tetragonal O6RhSr2Ta (I4/m, #87), Sr_{Rh}, Δμ at the growth limit of lowest defect ΔHf by r2SCAN with HSE06 band edges (remark: further charges may be stable) -> defect formation enthalpy with the Fermi energy at midgap 1.49 eV
rhombohedral Bi3LuO6 (R-3, #148), H_{i}, Δμ at the growth limit of lowest defect ΔHf by r2SCAN with HSE06 band edges -> defect formation enthalpy with the Fermi energy at midgap 0.22 eV
orthorhombic Ca2Sn (Pnma, #62), Li_{Ca}, 4c site at fractional coordinates (0.16, 0.25, 0.57), growth optimized for forming this defect by r2SCAN with HSE06 band edges -> defect formation enthalpy with the Fermi energy at midgap 0.05 eV
Cs2O2 (Immm), Cl on O's site, in the growth that favours it most by r2SCAN+rVV10 with HSE06 band edges -> defect formation enthalpy with the Fermi energy at midgap 1.64 eV
orthorhombic GeLi2O3 (Cmc2_1, #36), Ge_{Li}, Δμ at the growth limit of lowest defect ΔHf by r2SCAN with HSE06 band edges (remark: further charges may be stable) -> defect formation enthalpy with the Fermi energy at midgap 1.32 eV
Pb2(BO3)Br (P321), Bi on Pb's site, in the growth that favours it most by r2SCAN with HSE06 band edges (remark: further charges may be stable) -> defect formation enthalpy with the Fermi energy at midgap 0.51 eV
triclinic Ag2AsO6V (P-1, #2), O_{i}, Δμ at the growth limit of lowest defect ΔHf by r2SCAN with HSE06 band edges -> defect formation enthalpy with the Fermi energy at midgap 2.38 eV
orthorhombic Cd2S3Zn (Imm2, #44), F_{S}, 2b position, fractional coordinates 0, 0.5, 0.72, optimal growth conditions for forming the defect by r2SCAN with HSE06 band edges (remark: further charges may be stable) -> defect formation enthalpy with the Fermi energy at midgap 0.50 eV
orthorhombic AlN2Sc (Pmc2_1, #26), C_{N}, 2a site, fractional coordinates 0, 0.18, 0.56, growth limit where the defect forms most readily by r2SCAN with HSE06 band edges -> defect formation enthalpy with the Fermi energy at midgap 1.06 eV
tetragonal AlCuS4Zn2 (I-42m, #121), Zn_{Al}, Δμ at the growth limit of lowest defect ΔHf by r2SCAN with HSE06 band edges (remark: further charges may be stable) -> defect formation enthalpy with the Fermi energy at midgap -0.16 eV
monoclinic F4Zr (P2_1/c, #14), Li_{i}, Δμ at the growth limit of lowest defect ΔHf by r2SCAN with HSE06 band edges (remark: further charges may be stable) -> defect formation enthalpy with the Fermi energy at midgap -2.67 eV
tetragonal AgCd2GaSe4 (I-42m, #121), V_{Ag}, Δμ at the growth limit of lowest defect ΔHf by r2SCAN+rVV10 with HSE06 band edges -> defect formation enthalpy with the Fermi energy at midgap 0.38 eV
Ca2Sb2O7 (Imma), Li on Ca's site, site 4a at 0 0 0, in the growth that favours it most by r2SCAN with HSE06 band edges (remark: further charges may be stable) -> defect formation enthalpy with the Fermi energy at midgap 1.18 eV
rhombohedral CdGaSbSe (R3m, #160), Si_{Ga}, Δμ at the growth limit of lowest defect ΔHf by r2SCAN+rVV10 with HSE06 band edges -> defect formation enthalpy with the Fermi energy at midgap 0.58 eV
2H-SnS2 (P-3m1), Sn vacancy, in the growth that favours it most by r2SCAN+rVV10 with HSE06 band edges -> defect formation enthalpy with the Fermi energy at midgap 2.39 eV
tetragonal BaCaTe4 (P4/nbm, #125), H_{i}, Δμ at the growth limit of lowest defect ΔHf by r2SCAN+rVV10 with HSE06 band edges (remark: further charges may be stable) -> defect formation enthalpy with the Fermi energy at midgap 1.80 eV
monoclinic Ga2S2Te (Cc, #9), N_{Te}, Δμ at the growth limit of lowest defect ΔHf by r2SCAN+rVV10 with HSE06 band edges (remark: further charges may be stable) -> defect formation enthalpy with the Fermi energy at midgap 1.61 eV
monoclinic BaSe2 (C2/c, #15), Cl_{Se}, Δμ at the growth limit of lowest defect ΔHf by r2SCAN+rVV10 with HSE06 band edges -> defect formation enthalpy with the Fermi energy at midgap 0.66 eV
Y2Se3 (Fddd), interstitial Y, in the growth that favours it most by r2SCAN+rVV10 with HSE06 band edges (remark: further charges may be stable) -> defect formation enthalpy with the Fermi energy at midgap -2.15 eV
hexagonal AlBBaF2O3 (P-62c, #190), H_{i}, Δμ at the growth limit of lowest defect ΔHf by r2SCAN with HSE06 band edges -> defect formation enthalpy with the Fermi energy at midgap 1.93 eV
tetragonal AgAsGa2Se2 (I-4m2, #119), C_{As}, Δμ at the growth limit of lowest defect ΔHf by r2SCAN+rVV10 with HSE06 band edges -> defect formation enthalpy with the Fermi energy at midgap 2.03 eV
C20H4F10O6 (P21/c), F vacancy, site 4e at 0.1 0.03 0.67, in the growth that favours it most by r2SCAN+rVV10 with HSE06 band edges -> defect formation enthalpy with the Fermi energy at midgap 0.46 eV
cubic Na3O3Sb (I-43m, #217), F_{O}, Δμ at the growth limit of lowest defect ΔHf by r2SCAN with HSE06 band edges -> defect formation enthalpy with the Fermi energy at midgap 1.25 eV
BeO (P42/mnm), interstitial H, in the growth that favours it most by r2SCAN with HSE06 band edges -> defect formation enthalpy with the Fermi energy at midgap 3.19 eV